DFT results

Calculations on trigonal Bi$_{2}$Te$_{3}$ in P-3m1, No. 164 with r2SCAN+rVV10 yield a layer ionisation energy of 5.64 eV, a layer electron affinity of 4.36 eV, a layer thickness between outermost nuclei of 7.53 Å, a layer strain when freed of 0.0 %, a layer spacing in the crystal of 10.75 Å and a shortest contact between layers of 4.08 Å.
Calculations on rhombohedral AuScTe$_{2}$ in R-3m, No. 166 with PBEsol yield a shear modulus (Hill average) of 9.55 GPa, a Young's modulus (Hill average) of 26.62 GPa, an elastic constant C11 of 41.69 GPa, an elastic constant C12 of 21.58 GPa, an elastic constant C13 of 43.01 GPa and an elastic constant C33 of 182.3 GPa.
With r2SCAN, we obtain for monoclinic CN$_{2}$O$_{3}$Sc$_{6}$ in C2/m, No. 12 an interband ε2 (3 eV) of 3.8 and an interband ε2 (5 eV) of 4.6.
Calculations on P-43m Cu3NbSe4(110) on Pnnm PtO2(100) with r2SCAN+rVV10 yield a shortest distance across of 1.85 Å.